DFT results

tetragonal Br6Cs2KSn (I4/m, tetragonal) was studied in r2SCAN+rVV10, where its DOS effective mass md* of the conduction band equals 3.5 m_0, its Nc at 300 K equals 1.7e+20 cm^-3, its energy of the next same-spin conduction band above the lowest conduction band equals 3.30 eV, its mh* equals 2.7 m_0, its mh* (DOS) equals 3.5 m_0 and its effective valence band density of states (300 K) equals 1.6e+20 cm^-3.
Fe5Co2Ni (P4/mmm) was studied in PBEsol, where its density of states within about 0.4 eV of the Fermi energy equals 0.915 states/eV per atom, its spin polarization near EF equals -53.82 %, its highest spin moment of any atom equals 2.654 μ_B and its ΔE vs. I4/mmm order equals 0.597 meV/atom.